DFT results

compound	symmetry	method	remark	result
Rb$_{2}$Al$_{2}$SO$_{3}$	No. 166	DFT (PBE)	-	cell volume V (hexagonal axes, Z = 3) 494.4 Å³
Rh$_{8}$Pd	No. 139	DFT (PBEsol)	-	cell volume V 245.1 Å³; number of atoms in the cell 18; volume per atom 13.62 Å³
Bi$_{4}$Mn$_{3}$ScO$_{12}$	No. 5	hybrid DFT (HSE06)	-	cell volume (40 atoms) 512.4 Å³
Ba12Sr10CaMg	C2/m	PET-OMat-S (machine-learned potential)	-	cell volume 2731 Å³; number of formula units Z 2
LaAuGe	No. 187	DFT (PBEsol)	-	unit cell volume 69.68 Å³; number of formula units Z 1
Pb$_{4}$Sn$_{2}$TaAsO$_{13}$	No. 31	DFT (r2SCAN)	-	cell volume 575.0 Å³; number of formula units Z 2
perovskite-type YRh3B	Pm-3m	SCAN	-	volume of the conventional unit cell (Z = 1) 72.34 Å³
Al3O4	Imma	r²SCAN+rVV10	-	cell volume V 265.1 Å³; number of atoms in the cell 28; volume per atom 9.466 Å³
Mg$_{3}$Co$_{5}$O$_{8}$	No. 6	SevenNet-0 (machine-learned potential)	not the ground state	cell volume 196.5 Å³; number of formula units Z 1
YSc$_{3}$B$_{8}$	No. 191	DFT (PBEsol)	-	unit-cell volume (12 atoms) 124.5 Å³
WHfS$_{4}$	No. 187	HSE06+D3(BJ)	-	volume of the unit cell (Z = 1) 112.3 Å³
Sr$_{5}$Pd$_{2}$Zn$_{5}$	No. 12	DFT (r2SCAN)	-	unit cell volume 659.8 Å³; number of atoms in the cell 24; volume per atom 27.49 Å³
BaGaAlS$_{4}$	No. 125	PET-OMat-S (machine-learned potential)	-	conventional cell volume 374.6 Å³; number of formula units Z 2
Cs$_{3}$InF$_{4}$	No. 160	hybrid DFT (HSE06)	-	unit-cell volume (hexagonal axes) 655.9 Å³; number of formula units Z 3; volume per atom 27.33 Å³
Zr$_{5}$Al$_{3}$	No. 140	DFT (r2SCAN)	-	cell volume (32 atoms) 663.4 Å³
Ba$_{3}$Zr$_{3}$O$_{6}$(BO$_{3}$)$_{2}$	No. 189	DFT (r2SCAN)	-	cell volume 289.4 Å³; number of formula units Z 1
SrCuSb2O5	P-1	DFT (r2SCAN)	-	unit cell volume 1125 Å³; number of formula units Z 8
Ge$_{2}$BiGaTe$_{5}$	No. 156	rev-vdW-DF2	-	cell volume V 260.8 Å³; number of formula units Z 1
Ta8Mn	I4/mmm	DFT (r2SCAN)	-	conventional cell volume 309.1 Å³; number of formula units Z 2
PbPdO4	P2/c	r²SCAN+rVV10	-	conventional cell volume 147.6 Å³; number of atoms in the cell 12
Zr2RhCo	Cmcm	BEEF-vdW	-	cell volume 280.7 Å³; number of atoms in the cell 16
demicheleite-(Br) (bismuth sulfide bromide)	-	PET-MAD-S 1.6+D3(BJ) (machine-learned potential)	-	volume of the unit cell 329.9 Å³; number of formula units Z 4
ScCuSi$_{2}$	No. 129	DFT (r2SCAN)	-	unit-cell volume (Z = 2) 124.1 Å³
Zn$_{2}$SeTe	No. 123	vdW-DF2	-	unit cell volume 96.50 Å³; number of formula units Z 1
Sc4FePd	P4/mmm	BEEF-vdW	-	conventional cell volume (Z = 1) 118.8 Å³; volume per atom 19.80 Å³
CsBeSi$_{3}$P$_{5}$	No. 15	r²SCAN+rVV10	-	volume of the unit cell (Z = 16) 3379 Å³
TiNb4Cu	P4/nmm	DFT (r2SCAN)	-	unit cell volume (Z = 2) 201.7 Å³
MnAu$_{4}$	No. 71	DFT (r2SCAN)	-	unit-cell volume 172.0 Å³; number of atoms in the cell 10
NaOsF$_{8}$	No. 129	DFT (r2SCAN)	-	cell volume 242.8 Å³; number of atoms in the cell 20
D022 titanium trialuminide	-	revTPSS	-	unit cell volume (8 atoms) 124.8 Å³; volume per atom 15.60 Å³
Sr$_{2}$Cu$_{3}$Ge	No. 69	DFT (r2SCAN)	-	volume of the conventional unit cell (Z = 8) 1088 Å³; volume per atom 22.66 Å³
Y$_{2}$RuPd	No. 225	DFT (PBE)	-	unit-cell volume 330.6 Å³; number of formula units Z 4; volume per atom 20.66 Å³